Simulation summary

Q: What does r²SCAN give for Co1 Ga1 Sn2 Te1 (P4/mmm)?
A: The mean interband ε2 from 800 to 2500 nm is 11.

Task: estimate the r²SCAN result for F8 Na2 Np1 Pb1 (Pmmm).
Answer: electron mass (along a) 17 m_e and electron mass (along b) 19 m_e

Task: estimate the r²SCAN result for LuAuS2 (P63/mmc).
Answer: volume 25.1 Å³ per atom

Q: What does r2SCAN+rVV10 give for CuInSb2Se5 (Cmc21)?
A: The nearest neighbours (Cu–Se) is 2.39 Å, the nearest neighbours (In–Se) is 2.64 Å and the nearest neighbours (Sb–Se) is 2.67 Å.

Task: estimate the PBEsol+SOC result for Ga2 Pu1 (P6/mmm).
Answer: density of states within about 0.2 eV of the Fermi level 1.972 states/eV per atom, largest spin moment on one atom 4.704 μB and largest orbital moment on one atom, in size 2.253 μB

Q: What does r2SCAN+U give for As2 Mn1 O8 Zr1 (I4̄m2)?
A: The isochoric specific heat at 298 K is 0.515 J/(g K).

Q: What does r²SCAN give for Ga1 Li2 Ni1 (F4̄3m)?
A: The formation energy is -0.26 eV per atom.

Task: estimate the r2SCAN+rVV10 result for BaAs2P (P-1).
Answer: shear modulus 26 GPa and Young's modulus 66 GPa

Task: estimate the r²SCAN result for Ge1 Ti3 (I4̄).
Answer: mean on site force constant (Ti) 129 N/m and mean on site force constant (Ge) 175 N/m

Q: What does r2SCAN with HSE06 band edges give for Li vacancy in CsLiCN2 (P2/c) (remark: further charges may be stable)?
A: The unpaired electrons (charge 0) is 1 and the unpaired electrons (charge -1) is 0.00.

Q: What does r²SCAN give for Co1 Ni6 Rh1 (P4/mmm)?
A: The unscreened plasma energy of free electrons is 6.12 eV, the least unscreened plasma energy over polarisations is 6.07 eV, the plasmonic quality −ε1/ε2 at 633 nm is 0.53, the sunlight absorbed by an opaque piece is 27 %, the daylight through a 10 nm film is 17 % and the width of hyperbolic range is 0.00 eV.

Task: estimate the r²SCAN result for Al2 La6 S14 Si1 (P3).
Answer: strongest infrared line 261 cm-1, strongest infrared line's intensity 1859 km/mol, total infrared intensity 12572 km/mol and highest polar longitudinal frequency 554 cm-1